Computed values

AuAsP$_2$Se$_7$ (C2)
functional: PBEsol
mean first-shell distance at the Se site: 2.242 angstrom